Simulation summary

compound  space group  theory  result
intermetallic Ni2RhAl3  P3m1  MACE-MPA-0 (machine-learned potential)  wavenumber of the lowest-lying optical phonon at the Brillouin zone centre (negative if imaginary) 64.82 cm^-1
NaAlBiH (sodium aluminum bismuth hydride)  P63mc  vdW-DF-cx  orientationally averaged effective hole mass (harmonic average) 0.151 mₑ
YCoB (yttrium cobalt boride)  P4/nmm  r²SCAN+rVV10  real part of the dielectric constant at a wavelength of 633 nm 1.5; imaginary dielectric function ε2(633 nm) 13
BeO (0001)A/Mg2PN3 (100) stack  -  r²SCAN+rVV10  work of separation W_sep 1.66 J/m2; closest atomic contact across the interface 1.65 Å; interfacial dipole -0.255 eV